Calculated properties

formula & symmetry & method & result \\
\hline
Mg$_{2}$Si$_{2}$As$_{3}$P & C2, #5 & r²SCANh & unit cell volume 361.3 Å³; number of formula units Z 2; volume per atom 22.58 Å³ \\
Lu$_{2}$Pt$_{2}$O$_{7}$ & Fd$\bar{3}$m, #227 & hybrid DFT (HSE06) & cell volume 1019 Å³; number of atoms in the cell 88 \\
Au$_{6}$CuAl$_{2}$ & Fmmm, #69 & DFT (r2SCAN) & unit cell volume 581.7 Å³; number of formula units Z 4 \\
PbTe & P6$_{3}$/mmc, #194 & DFT-PBEsol & unit cell volume (4 atoms) 166.0 Å³ \\
Sr$_{3}$Al$_{2}$O$_{6}$ & I4/mmm, #139 & r²SCAN+rVV10 & unit-cell volume (Z = 2) 281.2 Å³ \\
Cs2GaCl5 & I4mm & PET-OMAD-S (machine-learned potential) & conventional cell volume (16 atoms) 532.5 Å³ \\
ZrTaPt$_{8}$ & Cmmm, #65 & PET-OMAD-S (machine-learned potential) & conventional cell volume 313.1 Å³; number of atoms in the cell 20 \\
ferroelectric RbH$_{2}$PO$_{4}$ & - & hybrid DFT (HSE06) & cell volume (Z = 8) 878.7 Å³ \\